## Mg₂Rh₄GaSn (space group #123)
PBEsol + spin-orbit coupling results
ħω_p: 4.4 eV
vF,rms: 0.71 ×10⁶ m/s
DOS at EF summed over both spin channels: 0.21 per eV per atom
electron–phonon coupling constant λ: 0.06
transport e-ph coupling strength (λtr): 0.08
energy below which phonons contribute 50% of the transport coupling constant λtr: 17 meV

## YCd₃ (space group #63)
r2SCAN results
plasma energy ħω_p along a: 4.0 eV
ħω_p,b: 4.6 eV
plasma energy along the c axis: 5.4 eV